At the r2SCAN meta-GGA level, Np2Sb (space group P63/mmc) shows a DOS at the Fermi level (SOC included) of 1.93 per eV per atom.
According to r2SCAN meta-GGA, rhombohedral Sr2CuPtO6 (space group R-3) has a DOS at the Fermi level (SOC included) of 0.58 per eV per atom.